- half-Heusler HfIrSb: DFT-LDA unit cell volume 241.4 Å³, number of atoms in the cell 12
- Ca<sub>2</sub>Cu<sub>2</sub>AsSb [P-6m2]: GGA-PBEsol unit cell volume 125.9 Å³, number of atoms in the cell 6, volume per atom 20.98 Å³
- Mn2Zr2CSi2 [I4/mmm]: DFT-LDA unit cell volume 186.1 Å³, number of formula units Z 2
- HoScReOs<sub>3</sub> [R3m]: r²SCAN unit cell volume (hexagonal axes, Z = 3) 311.8 Å³
- Ca<sub>2</sub>YN<sub>2</sub> [P6<sub>3</sub>/mmc]: r²SCAN unit cell volume 201.2 Å³, number of formula units Z 2
- HgHCl [P1]: r2SCAN+D3(BJ) unit cell volume 137.7 Å³, number of atoms in the cell 6
- Y<sub>2</sub>ZnCu [Fm-3m]: PW91 unit cell volume 350.4 Å³, number of atoms in the cell 16
- Cs<sub>2</sub>AuAs [Cmcm]: GGA-PBE unit cell volume (Z = 4) 619.0 Å³
- BaIrIn<sub>4</sub> [Pmma]: r²SCAN unit cell volume 307.8 Å³, number of formula units Z 2
- Zn2ZrTi [P4mm]: PET-OMAD-S (machine-learned potential) unit cell volume 66.29 Å³, number of formula units Z 1, volume per atom 16.57 Å³
- RbCdNpTe<sub>3</sub> [P2<sub>1</sub>/m]: r2SCAN+rVV10 unit cell volume (12 atoms) 454.0 Å³
- Zr2VAl3 [R-3m]: HSE12s (remark: doubtful) unit cell volume (hexagonal axes) 324.1 Å³, number of formula units Z 3, volume per atom 18.01 Å³
- Nb<sub>6</sub>C<sub>3</sub>Te<sub>5</sub> [Cm]: GGA-PBE unit cell volume (Z = 2) 617.1 Å³, volume per atom 22.04 Å³
- Au3Zn5 [C2/m]: r²SCAN unit cell volume (32 atoms) 506.2 Å³
- Pa<sub>2</sub>PbC [P4/nmm]: r²SCAN unit cell volume 180.5 Å³, number of formula units Z 2
- Li<sub>2</sub>Zn<sub>4</sub>O<sub>5</sub> [I-4]: HSE unit cell volume 240.5 Å³, number of atoms in the cell 22